{"formula": "(10-1)-oriented ScBiS3 surface", "sg": "P2_1/m, No. 11", "xc": "the study of adsorption in HSE06 (starting from r2SCAN+rVV10's structures)", "O adsorption energy (HSE06) [eV]": 1.54, "S adsorption energy (HSE06) [eV]": 0.43, "HSE06 adsorption energy of O relative to that of S [eV]": 1.11}